Simulation summary

formula & symmetry & theory & remark & magnetic moment [μB per formula unit] \\
\hline
cubic Ba$_{2}$TiRuO$_{6}$ & Fm$\bar{3}$m & LDA (VWN) & - & 1.44 \\
monoclinic Ag$_{2}$InGe & P2$_{1}$/m & r²SCAN & - & 0.00 \\
rhombohedral LaGaO$_{3}$ & - & r²SCAN & - & 0.00 \\
monoclinic MnFeF$_{6}$ & P2/c & r²SCAN+U & - & 0.00 \\
monoclinic Mg$_{3}$Au$_{2}$Al$_{5}$ & C2 & r²SCAN & - & 0.00 \\
monoclinic Cu$_{2}$Al$_{2}$Te$_{3}$Se & C2 & r²SCAN+rVV10 & - & 0.00 \\
tetragonal Zn$_{2}$Ge$_{3}$P$_{4}$ & I4$_{1}$/amd & r²SCAN & - & 0.00 \\
tetragonal NpIr$_{2}$Si$_{2}$ & P4/nmm & r²SCAN & - & 0.00 \\
tetragonal GdSH & P4/nmm & LDA & another spin order may be lower & 7.00 \\
tetragonal Fe$_{2}$Sn$_{3}$ & P$\bar{4}$c2 & r²SCAN & - & 0.00 \\
orthorhombic-I HfO$_{2}$ & Pbca & HSE06+D3 & - & 0.00 \\
monoclinic CoNiPd$_{4}$ & C2/m & r²SCAN & - & 0.00 \\